Calculated properties

Ca3Cd (space group Pm-3m) was studied in r2SCAN+SOC, where its unit cell volume (4 atoms) equals 136.5 Å³.

Within DFT-r2SCAN, TiPt12In3 (space group P4/mmm) is found to have a unit cell volume (16 atoms) of 254.1 Å³.

NaFe2GeN (space group Cmcm) was studied in DFT-r2SCAN, where its unit cell volume equals 277.6 Å³ and its number of atoms in the cell equals 20.

Within DFT-r2SCAN, Pb3SnS4 (space group Cmmm) is found to have a unit cell volume (16 atoms) of 418.6 Å³.

Within EAM (force field), Cu2Al3 (space group P-3m1) is found to have a unit cell volume (Z = 1) of 79.78 Å³ and a volume per atom of 15.96 Å³.

Within r2SCAN+D3(BJ)-ATM, CaSnWO6 (space group P312) is found to have a unit cell volume of 119.1 Å³ and a number of formula units Z of 1.

Within PET-OMat-S+D3(BJ) (machine-learned potential), Ga3P3H2 (space group R3m) is found to have a unit cell volume (hexagonal axes, Z = 3) of 415.7 Å³.

Within DFT-r2SCAN, ScNiSn (space group Pnma) is found to have a unit cell volume of 215.9 Å³ and a number of formula units Z of 4.

K2SrNiF6 (space group Pmmn) was studied in r2SCAN+U, where its unit cell volume (Z = 2) equals 329.2 Å³.

rocksalt HfC (space group Fm-3m) was studied in revPBE, where its unit cell volume equals 101.8 Å³, its number of atoms in the cell equals 8 and its volume per atom equals 12.72 Å³.

T′-La2CuO4 (space group I4/mmm) was studied in DFT-PBEsol, where its unit cell volume (14 atoms) equals 196.1 Å³.

Within rVV10, C4H6N2O2Ge (space group Pmmn) is found to have a unit cell volume (Z = 2) of 332.0 Å³.

Li3VO4 (space group P-43m) was studied in mBEEF, where its unit cell volume (8 atoms) equals 83.18 Å³.

Within PET-OMAD-S (machine-learned potential), Nb3C2 (space group R3m) is found to have a unit cell volume (hexagonal axes) of 191.7 Å³, a number of formula units Z of 3 and a volume per atom of 12.78 Å³.

Pt3NiAl4 (space group P4/mmm) was studied in MACE-MPA-0 (machine-learned potential) (remark: doubtful: it relaxed to a cell whose proportions differ from the given one's by over 8%), where its unit cell volume equals 111.7 Å³ and its number of atoms in the cell equals 8.

Ag2CaGeCl6 (space group R3) was studied in DFT-r2SCAN, where its unit cell volume (hexagonal axes) equals 756.2 Å³, its number of atoms in the cell equals 30 and its volume per atom equals 25.21 Å³.

RbBr (space group P6_3/mmc) was studied in r2SCAN+rVV10, where its unit cell volume equals 160.4 Å³ and its number of formula units Z equals 2.

Zr2MoAu (space group Fm-3m) was studied in MACE-MPA-0 (machine-learned potential), where its unit cell volume equals 302.3 Å³, its number of formula units Z equals 4 and its volume per atom equals 18.89 Å³.

Within DFT-r2SCAN, Ba3SrN4Br2 (space group P1) is found to have a unit cell volume of 240.4 Å³, a number of formula units Z of 1 and a volume per atom of 24.04 Å³.

Mn3GaVSe8 (space group R3m) was studied in DFT-PBEsol (remark: doubtful), where its unit cell volume (hexagonal axes, Z = 3) equals 743.4 Å³.

Within r2SCAN+SOC, Au5InAl4 (space group P4/mmm) is found to have a unit cell volume of 170.9 Å³, a number of formula units Z of 1 and a volume per atom of 17.09 Å³.

Within DFT-PBEsol, ordered Hf0.5Ti0.5O2 (space group Pc) is found to have a unit cell volume of 128.7 Å³ and a number of atoms in the cell of 12.

Within DFT-r2SCAN, Zr2TiN4 (space group P2_1/m) is found to have a unit cell volume of 155.0 Å³, a number of formula units Z of 2 and a volume per atom of 11.07 Å³.

NaCl-type NaBr was studied in DFT-r2SCAN, where its unit cell volume equals 207.3 Å³ and its number of formula units Z equals 4.